tetragonal AlPtIrTi (112) in I-4m2, #119, AlPtIrTi-terminated, with AlPtIrTi beneath by r2SCAN meta-GGA => work function Φ 4.54 eV
hexagonal Nb2SnTlS4 (0001) in P-6m2, #187 by r²SCAN+rVV10 => work function Φ 3.04 eV
Ti4NbN4 in I4/m, (100) surface, 6.7 Å film by HSE03 => work function Φ 2.78 eV
tetragonal Bi2Au2Cs (112) in I4/mmm, #139 by r²SCAN+rVV10 => work function Φ 3.55 eV
hexagonal Sn3In3Y10 (10-10) in P-62m, #189, Y2InSn-terminated, with 2 Y beneath by r2SCAN meta-GGA => work function Φ 3.35 eV
orthorhombic RhMnSi (100) in Pnma, #62, Mn-terminated, with Rh beneath by r2SCAN meta-GGA => work function Φ 3.92 eV
tetragonal Sn2Ag6Sr (001) in P4/mmm, #123 by r2SCAN meta-GGA => work function Φ 2.86 eV
TaO in Pm-3m, (310) surface by GGA-PBEsol => work function Φ 3.60 eV
K3In3Bi2 in Cmcm, (011) surface by r2SCAN meta-GGA => work function Φ 3.21 eV
Al5Cu, thin film exposing the (110) face, about 9 Å thick ({111} on the underlying cubic axes) by HSE06 hybrid DFT => work function Φ 3.87 eV
orthorhombic InNi2Gd2 (041) in Cmmm, #65 by r2SCAN meta-GGA => work function Φ 3.44 eV
orthorhombic Fe2MnB (301) in Pnma, #62 by GGA-PBEsol => work function Φ 4.54 eV
orthorhombic BiZr (021) in Cmcm, #63, Bi-terminated, with Zr and Zr beneath by r2SCAN meta-GGA => work function Φ 3.99 eV
monoclinic Ir2Sr3C (101) in C2/c, #15, Sr-terminated, with Ir beneath by r2SCAN meta-GGA => work function Φ 2.62 eV
filled skutterudite Fe4LaSb12 (111), terminated by 3 Sb, with LaSb6 beneath by r2SCAN meta-GGA => work function Φ 4.41 eV
orthorhombic Ta2YN4 (100) in Cmcm, #63, Ta2YN4-terminated, with Ta2YN4 beneath by r2SCAN meta-GGA => work function Φ 3.14 eV